First-principles data

1. chalcopyrite zinc silicon phosphide (No. 122): DFT-r2SCAN explicit (electron-phonon) part of the temperature derivative of the energy gap at 300 K -0.27 meV/K, explicit (electron-phonon) part of the zero-point shift of Eg -69 meV, constant-volume vibrational band-gap renormalisation at 300 K -119 meV
2. ordered Ga₀.₂₅Al₀.₇₅As (No. 215): DFT-r2SCAN slope of Eg(T) at T = 300 K -0.36 meV/K, ΔEg(ZPR) -75 meV, band gap renormalization at 300 K -145 meV, temperature-induced bandgap shift from 0 K to 300 K -70 meV, average electronic permittivity εel 9.00
3. SnInAgS₄ (No. 74): DFT-r2SCAN lattice dilation term of the bandgap temperature coefficient at 300 K -0.17 meV/K, ΔEg from zero-point lattice expansion -21 meV, lattice-expansion term of the band-gap renormalisation at 300 K -58 meV